First-principles data

Within r²SCAN, CsRbLi2Zn2O4 [C222] (-2% uniaxial strain along [001]) is found to have a distance from cesium to the furthest atom in its first coordination sphere of 3.891 Å and an average transverse strain of 0.458 %.